Calculations on BaNiCl6 (R-3m) (at 1 GPa) with HSE06 yield a calculated smallest direct gap of 0.963 eV and a median energy of the optical transitions of 2.872 eV.
With r2SCAN+D3(BJ), we obtain for CsPbBr3 (P4/mbm) (-2% uniaxial strain along [001]) a calculated smallest direct gap of 2.239 eV.